At the r2SCAN level, Hf6MnSb2 (space group P-62m) shows a DOS at the Fermi level of 0.41 per eV per atom.
According to r2SCAN, Nb₂BSb (space group P6₃/mmc) has a DOS at the Fermi level of 0.32 per eV per atom.
At the r2SCAN level, the Fe-Ni-Pt compound Fe₆NiPt (space group Cmmm) shows a DOS at the Fermi level of 0.54 per eV per atom.
At the r2SCAN level, Sr2IrIn6 (space group P-3m1) shows a DOS at the Fermi level of 0.43 per eV per atom.
At the r2SCAN level, the Ti-V-Ga compound TiV₂Ga (space group Ama2) shows a DOS at the Fermi level of 0.79 per eV per atom.
According to r2SCAN, yttrium iridium germanide (YIr₂Ge₂) (space group P4/nmm) has a DOS at the Fermi level of 0.45 per eV per atom.
According to r2SCAN, Ta9W (space group P21/m) has a DOS at the Fermi level of 1.10 per eV per atom.
At the r2SCAN level, SrHfTaIr2 (space group I-4m2) shows a DOS at the Fermi level of 0.60 per eV per atom.